Calculated properties

Calculations on C2H7O2N3 (space group P-1) with r2SCAN+rVV10 yield an electron effective mass mn* (density of states) of 3.9 m_e, an effective density of states for electrons at T = 300 K of 2e+20 per cm³, a gap to the next-higher conduction band of 0.24 eV, a hole mass of 4.3 m_e, a DOS effective mass m*_DOS (holes) of 6.1 m_e and a valence band effective density of states Nv at 300 K of 3.8e+20 per cm³.